Computed values

1. Hf<sub>2</sub>ZrTi<sub>3</sub>N<sub>6</sub> [C2/m, No. 12], at 9 GPa: r2SCAN distance from nitrogen to the furthest atom in its first coordination sphere 2.236 Å, (V − V<sub>0</sub>)/V<sub>0</sub> -3.054 %